First-principles data

PBEsol on HSE06 bands gives electrons in Al4SbAs3 in P-43m a 300 K drift mobility of 1200 cm² V⁻¹ s⁻¹, a weighted carrier mobility at 300 K of 120 cm² V⁻¹ s⁻¹, a diffusion constant at 300 K of 31 cm²/s, a carrier momentum relaxation time τ_m at T = 300 K of 160 fs, a relative contribution of the acoustic branches to electrical resistivity (nearest 5%) of 5 and a 300 K effective mass for conductivity calculations of 0.23 mₑ.
PBEsol on HSE06 bands + SOC predicts that free carriers (electrons) in chalcopyrite AgAlTe2 has a 300 K charge-carrier drift mobility parallel to the a-axis of 1300 cm² V⁻¹ s⁻¹ and a drift mobility μ_c along c at T = 300 K of 1400 cm² V⁻¹ s⁻¹.